Crystal; Theory; Effective density of valence states at 300 K [per cm³]; Distance to the next valence band of its spin [eV]
arupite (Ni3(PO4)2·8H2O); r2SCAN+U+rVV10; 8.6e+20; 0.02